Computed values

compound	space group	functional	result
Sc4TaNb3O16	C2	r2SCAN	unit-cell volume 563.0 Å³; number of formula units Z 2
MgAu2SiSe4	Pmn21	PBEsol	unit-cell volume (Z = 2) 381.6 Å³